{"formula": "α-titanium", "sg": "P6_3/mmc, #194", "case": "+1.5% (0001) biaxial strain", "xc": "GFN1-xTB (tight binding)", "E(ε) − E(0) [meV per atom]": 7.797, "average in-plane normal stress (+ tensile, − compressive) [GPa]": 3.667}
{"formula": "potassium tin iodide", "sg": "R3c, #161", "xc": "r²SCAN+rVV10", "net spin moment [Bohr magnetons per atom]": 0.00}
{"formula": "ordered Zn0.25Cd0.75Se", "sg": "I-42m, #121", "case": "freestanding sheet, N = 2 layers", "xc": "PBE+D3(BJ)", "cleavage energy E_cl [J/m2]": 0.50}
{"formula": "SnZn2O3", "sg": "I4/mmm, #139", "xc": "SevenNet-0 (machine-learned potential)", "E_form [eV per atom]": -1.01}
{"formula": "LaCBr", "sg": "C2/m, #12", "xc": "r2SCAN", "theoretical density [g/cm^3]": 4.87, "ΔE vs. competing phases [meV per atom]": 21, "cohesive energy of the solid [eV per atom]": 5.62, "total density of states (TDOS) at E_F [per eV per atom]": 0.39}
{"formula": "KTlTe2", "sg": "I4/mcm, #140", "xc": "r2SCAN", "clamped-ion dielectric permittivity ε(∞)": 10.18}
{"formula": "Al3PAs2", "sg": "I-4m2, #119", "xc": "LDA", "direction-averaged hole mass m_h (harmonic mean) [m₀]": 0.272, "Voigt–Reuss–Hill shear modulus [GPa]": 43.66, "Hill Young's modulus E_H [GPa]": 110.8, "stiffness matrix element C11 [GPa]": 147.0, "stiffness matrix element C12 [GPa]": 32.36}
{"formula": "Nd3CoNi2Ga3", "sg": "P-6, #174", "xc": "PBE", "theoretical density [g/cm^3]": 7.87, "ΔE vs. competing phases [meV per atom]": 27, "total density of states (TDOS) at E_F [per eV per atom]": 0.72}
{"formula": "Pt3Se4S2", "sg": "R3, #146", "case": "freestanding sheet, N = 2 layers", "xc": "r²SCAN+D3(BJ)-ATM", "cleavage energy E_cl [J/m2]": 0.33}
{"formula": "KCuTe", "sg": "P6_3/mmc, #194", "xc": "r2SCAN", "static dielectric constant ε_0": 8.9}
{"formula": "ZrSi2O6", "sg": "C222, #21", "case": "at a pressure of 4 GPa", "xc": "BLYP", "theoretical direct gap E_g,dir [eV]": 5.361}
{"formula": "ScAg2Ga", "sg": "Fm-3m, #225", "xc": "PET-OMAD-S (machine-learned potential)", "softest optical mode frequency at q = 0 (negative if unstable) [cm^-1]": 100.4}
{"formula": "Sc(OH)2Br", "sg": "Pna2_1, #33", "xc": "r²SCAN+rVV10", "theoretical density [g/cm^3]": 3.27, "ΔE vs. competing phases [meV per atom]": 18, "cohesive energy of the solid [eV per atom]": 4.75}
{"formula": "CuSn2P2", "sg": "R-3m", "xc": "PBE", "E_form [eV per atom]": 0.07}
{"formula": "Na2GeTaO5F", "sg": "Pc, #7", "xc": "r2SCAN", "theoretical density [g/cm^3]": 5.94, "ΔE vs. competing phases [meV per atom]": 77, "cohesive energy of the solid [eV per atom]": 5.42}
{"formula": "CuPt-type In0.5Ga0.5P", "xc": "HSE06", "theoretical energy gap [eV]": 1.54, "lab value": "band gap = 1.8 eV (CuPt-ordered, 298 K, approximate, spontaneously ordered sample)"}